DFT results

When rock-salt niobium(III) nitride is calculated with RPBE, the cell volume V is 87.64 Å³, the number of formula units Z is 4 and the volume per atom is 10.96 Å³.